DFT results

amorphous As14Sn11Te75 was studied in r2SCAN+rVV10 (remark: a learned potential made the glass; its conductivities tend to be high), where its amorphous limit of thermal conductivity (Cahill–Pohl) at 300 K equals 0.24 W m-1 K-1, its high-temperature limit of the Cahill-Pohl minimum thermal conductivity equals 0.24 W m-1 K-1, its longitudinal acoustic velocity equals 2.22 km/s and its transverse sound speed c_T equals 1.17 km/s.

Within r2SCAN+rVV10, amorphous C43H26B23Si8 at 2.093 g/cm³ (remark: a learned potential made the glass) is found to have an amorphous limit of thermal conductivity (Cahill–Pohl) at 300 K of 1.8 W m-1 K-1, a high-temperature limit of the Cahill-Pohl minimum thermal conductivity of 2.9 W m-1 K-1, a longitudinal acoustic velocity of 9.64 km/s and a transverse sound speed c_T of 5.55 km/s.